ZnZr (space group P-3m1), on the lattice of MgZr by DFT (PBEsol) (remark: doubtful: a control may not isolate what it is meant to, or may not be quite as described) -> ρλ figure of merit for basal-plane transport 11.97 10⁻¹⁶ Ω m², ρλ figure of merit for c-axis transport 10.32 10⁻¹⁶ Ω m²